DFT results

rhombohedral GaSiTe (R3̄m) was studied in r2SCAN with spin–orbit coupling (remark: The undoped crystal's own electrons and holes change the coefficient by 10 μV/K or more up to 10¹⁸ per cm³ at 900 K, and the second set's often at heavier doping and lower temperature too. Those values hang on the gap, and on giving electrons and holes the same relaxation time. r2SCAN usually makes a gap too narrow. HSE06 gives these bands a gap of 1.08 eV), where its intrinsic carrier concentration at 600 K equals 2.6e+16 cm^-3 and its intrinsic carrier concentration at 900 K equals 6e+17 cm^-3.

Within r2SCAN with spin–orbit coupling, orthorhombic Au₂SnS₃ (Cmc2₁) is found to have an intrinsic carrier concentration at 900 K of 3.7e+16 cm^-3.

rhombohedral HgIn₄As₄Se (R3m) was studied in HSE06 with spin–orbit coupling, where its intrinsic carrier concentration at 300 K equals 1.3e+16 cm^-3, its intrinsic carrier concentration at 600 K equals 3.6e+17 cm^-3 and its intrinsic carrier concentration at 900 K equals 1.6e+18 cm^-3.

Within r2SCAN with spin–orbit coupling, rhombohedral Cu₃NbTe₃S (R3m) (remark: The undoped crystal's own electrons and holes change the coefficient by 10 μV/K or more up to 10¹⁸ per cm³ at 900 K, and the second set's often at heavier doping and lower temperature too. Those values hang on the gap, and on giving electrons and holes the same relaxation time. r2SCAN usually makes a gap too narrow. HSE06 gives these bands a gap of 1.39 eV) is found to have an intrinsic carrier concentration at 600 K of 6.8e+15 cm^-3 and an intrinsic carrier concentration at 900 K of 3.5e+17 cm^-3.

hexagonal LaTiGe₃ (P6₃/mmc) was studied in HSE06 with spin–orbit coupling, where its intrinsic carrier concentration at 300 K equals 1.2e+21 cm^-3, its intrinsic carrier concentration at 600 K equals 1.3e+21 cm^-3 and its intrinsic carrier concentration at 900 K equals 1.4e+21 cm^-3.

tetragonal iron trigallide (FeGa₃) (P4₂/mnm) was studied in r2SCAN with spin–orbit coupling (remark: The undoped crystal's own electrons and holes change the coefficient by 10 μV/K or more up to 10¹⁹ per cm³ at 600 K and up to 10²⁰ at 900 K, and the second set's often at heavier doping and lower temperature too. Those values, of which some even have their sign reversed, hang on the gap, and on giving electrons and holes the same relaxation time. HSE06 gives these bands a gap of 0.94 eV), where its intrinsic carrier concentration at 300 K equals 9.3e+14 cm^-3, its intrinsic carrier concentration at 600 K equals 1.4e+18 cm^-3 and its intrinsic carrier concentration at 900 K equals 2.4e+19 cm^-3.

3R-calcium disilicide was studied in r2SCAN with spin–orbit coupling (remark: The undoped crystal's own electrons and holes change the coefficient by 10 μV/K or more up to 10²⁰ per cm³ at 300 K, up to 10²¹ at 600 K and up to 10²¹ at 900 K, and the second set's often at heavier doping and lower temperature too. Those values, of which some even have their sign reversed, hang on the overlap, and on giving electrons and holes the same relaxation time. r2SCAN can close a real gap), where its intrinsic carrier concentration at 300 K equals 6.3e+20 cm^-3, its intrinsic carrier concentration at 600 K equals 6.7e+20 cm^-3 and its intrinsic carrier concentration at 900 K equals 7.3e+20 cm^-3.

tetragonal Sr₅Si₃ (I4/mcm) was studied in r2SCAN with spin–orbit coupling (remark: The undoped crystal's own electrons and holes change the coefficient by 10 μV/K or more up to 10²¹ per cm³ at 300 K, up to 10²¹ at 600 K and up to 10²¹ at 900 K, and the second set's often at heavier doping and lower temperature too. Those values hang on the overlap, and on giving electrons and holes the same relaxation time. r2SCAN can close a real gap. HSE06 gives these bands no gap), where its intrinsic carrier concentration at 300 K equals 4.7e+20 cm^-3, its intrinsic carrier concentration at 600 K equals 5.4e+20 cm^-3 and its intrinsic carrier concentration at 900 K equals 6.7e+20 cm^-3.